Computed values

KCaAl2F9 [C2221] by HSE → bulk modulus in HSE06 40 GPa, shear modulus in HSE06 32 GPa, Young's modulus in HSE06 76 GPa
CsRbPa2Te6 [Fm-3m] by HSE → bulk modulus in HSE06 45 GPa, shear modulus in HSE06 21 GPa, Young's modulus in HSE06 53 GPa
Cu2Ga2Te3Se [C2] by HSE06+D3 → bulk modulus in HSE06 64 GPa, shear modulus in HSE06 29 GPa, Young's modulus in HSE06 75 GPa, mean sound speed 2.437 km/s, shear modulus of the softest plane and direction 17.8 GPa